First-principles data

Q: What does r2SCAN meta-GGA give for the Zr5C4(0001) surface in #166 (remark: on (0001), next to Zr)?
A: The r²SCAN barrier height ΔE‡ for dissociating adsorbed H2 is 0.08 eV, the E_FS(H2 dissociation, adjacent fragments, r²SCAN) is -2.56 eV and the r2SCAN saddle-point energy for H2 dissociation is -0.09 eV.